Within MACE-MPA-0+D3(BJ) (machine-learned potential), NbOBr2 (space group P-1) (remark: doubtful) is found to have a unit cell volume of 181.3 Å³, a number of atoms in the cell of 8 and a volume per atom of 22.66 Å³.